Computed values

CaNdNi2 in Pmma | DFT-r2SCAN | unit cell volume: 172.3 Å³ | number of formula units Z: 2
AgHg2GaO4 in I-42m | HISS | cell volume (Z = 2): 244.1 Å³